{"compound": "In3B2AsSb4", "space_group": "#44", "method": "r2SCAN", "density of states within about 0.2 eV of the Fermi level [states/eV per atom]": 0.121}
{"compound": "chalcopyrite BeSnP2", "system": "nitrogen interstitial defect (N(i))", "method": "the study of a defect (r2SCAN, against HSE06's band edges)", "defect's formation energy in mid-gap, under the growth that favours it [eV]": 3.17, "interstitial's formation energy in mid-gap, from its element [eV]": 1.53}
{"compound": "DyMnB4", "space_group": "#55", "method": "r2SCAN", "field gradient Vzz (Mn) [×10²¹ V/m²]": 5.19, "field gradient's asymmetry (Mn)": 0.56, "quadrupole coupling size (Mn) [MHz]": 41.4, "highest NQR line (Mn) [MHz]": 11.8}
{"compound": "Ti3Ru2Ir", "space_group": "#139", "system": "biaxially strained by -1.2% in the (001) plane", "method": "r2SCAN", "lattice constant a [Å]": 4.299, "lattice constant c [Å]": 18.69, "density [g/cm³]": 10.35, "mean distance to the nearest neighbour [Å]": 2.645, "shortest distance from Ti to its first shell of neighbours [Å]": 2.635, "longest distance from Ti to its first shell of neighbours [Å]": 3.149}
{"compound": "MgMnAu2", "space_group": "P4/mmm", "system": "(110) surface, 6.8 Å film", "method": "BLYP", "work function [eV]": 3.50}
{"compound": "Hf2ZrAuN", "space_group": "P4/mmm", "method": "r2SCAN", "volume [Å³ per atom]": 17.1}
{"compound": "Ba2MgZn4Si3", "space_group": "#115", "method": "r2SCAN", "bulk modulus [GPa]": 58}
{"compound": "Cs2HgOsF6", "space_group": "#12", "method": "r2SCAN", "magnetic moment [μB per atom]": 0.20}
{"compound": "Fd-3m ZnFe2O4(100) on a Fm-3m SrS(100) substrate", "method": "r2SCAN+rVV10 with HSE06 band edges", "valence offset (film less substrate) [eV]": -0.977, "conduction offset (film less substrate) [eV]": -1.51}
{"compound": "β-SbO2", "space_group": "C2/c", "method": "r2SCAN", "electron effective mass [electron masses]": 0.81}
{"compound": "MgCu4Sb2", "space_group": "#136", "method": "r2SCAN", "interband ε2 (3 eV)": 16, "interband ε2 (5 eV)": 7.1}
{"compound": "Sc6HfIn", "space_group": "#123", "method": "r2SCAN", "volume [Å³ per atom]": 23.6}
{"compound": "SrNb2V2O11", "space_group": "#8", "system": "electrons", "method": "r2SCAN + SOC", "highest power factor over relaxation time (with a coefficient of at least 100 microvolt per K, 300 K) [×10¹⁰ W/(m K² s)]": 7.5}
{"compound": "VTiCN", "space_group": "#166", "method": "PBEsol", "lowest optical phonon at the zone centre (negative if imaginary) [cm⁻¹]": 136.0}
{"compound": "Mn3WO6", "space_group": "R3", "method": "r2SCAN+U", "highest phonon frequency [cm-1]": 776, "highest longitudinal phonon frequency at gamma [cm-1]": 776, "mean phonon frequency [cm-1]": 328, "Debye temperature of the mean phonon frequency [K]": 629, "widest phonon gap [cm-1]": 51, "zero point energy [meV/atom]": 61.0}
{"compound": "Sc2MgS", "space_group": "#166", "method": "r2SCAN", "unscreened plasma energy of free electrons [eV]": 3.16, "plasmonic quality −ε1/ε2 at 633 nm": 0.02, "sunlight absorbed by an opaque piece [%]": 45, "daylight through a 10 nm film [%]": 28, "width of hyperbolic range [eV]": 0.00}